Simulation summary

Al2S3 (space group Cc)
functional: DFT-PBE
conventional cell volume (20 atoms): 450.2 Å³

Ba4O12Ru3Sc (space group R-3m)
functional: DFT-r2SCAN
conventional cell volume (hexagonal axes, 60 atoms): 835.2 Å³
volume per atom: 13.92 Å³

CsK3Se6 (space group Cm)
functional: DFT (LDA)
conventional cell volume: 576.6 Å³
number of formula units Z: 2
volume per atom: 28.83 Å³

C12H16HgN2S8 (space group C2/m)
functional: rVV10
conventional cell volume: 1068 Å³
number of atoms in the cell: 78
volume per atom: 13.69 Å³

trirutile MgO6Ta2
functional: DFT-r2SCAN
conventional cell volume: 205.0 Å³
number of atoms in the cell: 18

Ca3InPd8 (space group R3m)
functional: DFT-r2SCAN
conventional cell volume (hexagonal axes, 36 atoms): 663.5 Å³
volume per atom: 18.43 Å³

AsLiSe2 (space group Cc)
functional: vdW-DF3-opt2
conventional cell volume (Z = 4): 343.2 Å³
volume per atom: 21.45 Å³

ordered Mg0.5Cd0.5Se (space group P-4m2)
functional: WC
conventional cell volume: 110.1 Å³
number of atoms in the cell: 4

B1 PbTe
functional: DFT-PBE
conventional cell volume: 281.5 Å³
number of formula units Z: 4
volume per atom: 35.19 Å³

NV (space group P63/mmc)
functional: DFT-PBE
conventional cell volume (Z = 2): 34.24 Å³
volume per atom: 8.561 Å³

O5W3 (space group Pnma)
functional: DFT-r2SCAN
conventional cell volume: 840.3 Å³
number of formula units Z: 8
volume per atom: 13.13 Å³

Ba9Ca17MnO27 (space group P3m1)
functional: r2SCAN0
conventional cell volume: 850.0 Å³
number of atoms in the cell: 54

B5Ca2H3O11 (space group C2)
functional: DFT-r2SCAN
conventional cell volume: 386.4 Å³
number of atoms in the cell: 42
volume per atom: 9.200 Å³

HfTi2V2N5 (space group R-3m)
functional: PET-OMat-S (machine-learned potential)
conventional cell volume (hexagonal axes): 292.5 Å³
number of atoms in the cell: 30

CdMgTe2 (space group I-42d)
functional: DFT (LDA)
conventional cell volume: 519.0 Å³
number of formula units Z: 4

GaPt3 (space group Fmmm)
functional: DFT-PBEsol
conventional cell volume: 237.7 Å³
number of formula units Z: 4

P2Sn (space group P-421m)
functional: DFT-HSE06
conventional cell volume: 138.9 Å³
number of atoms in the cell: 6

CoPdSi (space group P4/nmm)
functional: PET-OMat-S (machine-learned potential)
conventional cell volume: 77.30 Å³
number of atoms in the cell: 6
volume per atom: 12.88 Å³

Na2ZnCdAs2 (space group P-4m2)
functional: DFT-r2SCAN
conventional cell volume: 131.3 Å³
number of formula units Z: 1

FeO8Re2 (space group C2/m)
functional: r2SCANh
conventional cell volume: 358.6 Å³
number of atoms in the cell: 22
volume per atom: 16.30 Å³

SrVTeO6 (space group P-31c)
functional: DFT-r2SCAN
conventional cell volume (Z = 2): 247.1 Å³
volume per atom: 13.73 Å³

NaSe4Y3 (space group Cmmm)
functional: DFT-r2SCAN
conventional cell volume (16 atoms): 387.4 Å³
volume per atom: 24.21 Å³

Cr3Hf2Mn (space group R-3m)
functional: HISS
conventional cell volume (hexagonal axes): 253.5 Å³
number of atoms in the cell: 18
volume per atom: 14.08 Å³

Al2CoSn2 (space group C2/m)
functional: MACE-MPA-0 (machine-learned potential)
conventional cell volume (20 atoms): 382.3 Å³
volume per atom: 19.11 Å³

LaMnGa (space group P4/nmm)
functional: DFT-r2SCAN
conventional cell volume: 141.5 Å³
number of formula units Z: 2

Nb2O5 (space group Pmmn)
functional: DFT-PBEsol
conventional cell volume: 194.6 Å³
number of formula units Z: 2

Mo2NbS4Se2 (space group P3m1)
functional: r2SCAN+D3(BJ)
conventional cell volume: 177.2 Å³
number of atoms in the cell: 9
volume per atom: 19.69 Å³

Ca4H8N2 (space group Cm)
functional: DFT-r2SCAN
conventional cell volume: 328.4 Å³
number of formula units Z: 2

A15 IrMo3
functional: DFT-HSE06
conventional cell volume (Z = 2): 120.7 Å³

Cl3FPd (space group Cm)
functional: DFT-r2SCAN
conventional cell volume: 406.4 Å³
number of atoms in the cell: 20
volume per atom: 20.32 Å³

Mg3TiZn8 (space group P3m1)
functional: DFT-r2SCAN
conventional cell volume: 188.4 Å³
number of formula units Z: 1

AuInTi (space group F-43m)
functional: DFT-r2SCAN
conventional cell volume: 249.4 Å³
number of atoms in the cell: 12